Simulation summary

Compound & Symmetry & Theory & ΔE to next VB (same spin) [eV] & Energy spacing ΔE between the α- and β-spin valence-band tops [eV] \\
\hline
C$_{18}$H$_{28}$CoN$_{6}$O$_{12}$ & P$\bar{1}$, No. 2 & r²SCAN+rVV10 & 0.04 & 0.39 \\
Li$_{2}$TlCeBr$_{6}$ & R3, No. 146 & r²SCAN+U & 0.61 & 0.61 \\